Computed values

At the r2SCAN+rVV10 level, a (001) slab of BaIn2As2 (P2/m, no. 10) (In-terminated, with As beneath, from the bulk band edges) shows a valence band maximum below the vacuum level of 3.63 eV.